Task: estimate the r2SCAN meta-GGA result for BiScS2 (space group #166).
Answer: ⟨V_Bader⟩(Bi) 33.6 Å3, ⟨V_Bader⟩(Sc) 9.8 Å3 and ⟨V_Bader⟩(S) 27.7 Å3

Q: What does r²SCAN+U+rVV10 give for CsErMnCl6 (space group P312)?
A: The ⟨V_Bader⟩(Cs) is 39.0 Å3, the ⟨V_Bader⟩(Er) is 14.2 Å3, the ⟨V_Bader⟩(Mn) is 11.3 Å3 and the ⟨V_Bader⟩(Cl) is 33.4 Å3.

Q: What does r2SCAN meta-GGA give for Ba6PtAgIn (space group P312)?
A: The ⟨V_Bader⟩(Ba) is 43.7 Å3, the ⟨V_Bader⟩(Pt) is 50.4 Å3, the ⟨V_Bader⟩(Ag) is 57.2 Å3 and the ⟨V_Bader⟩(In) is 83.7 Å3.

Task: estimate the r2SCAN meta-GGA result for Sc2Pd9Pt (space group P4/mmm).
Answer: ⟨V_Bader⟩(Sc) 9.8 Å3, ⟨V_Bader⟩(Pd) 16.5 Å3 and ⟨V_Bader⟩(Pt) 17.4 Å3